Calculated properties

4H-SiC, point defect Al_C, 2b site at fractional coordinates 1/3, 2/3, 0.44, optimal growth conditions for forming this defect / r2SCAN with HSE06 band edges / defect formation energy E^f for a mid-gap Fermi level: 7.40 eV
La3RuBi intermetallic (space group P63/mmc, no. 194) / r2SCAN+rVV10 / PDOS(EF) of lanthanum 5d orbitals per eV per atom of La: 1.00 / PDOS(EF) of lanthanum 4f orbitals per eV per atom of La: 0.11 / PDOS(EF) of ruthenium 4d orbitals per eV per atom of Ru: 0.15 / PDOS(EF) of bismuth 6s orbitals per eV per atom of Bi: 0.042 / PDOS(EF) of bismuth 6p orbitals per eV per atom of Bi: 0.23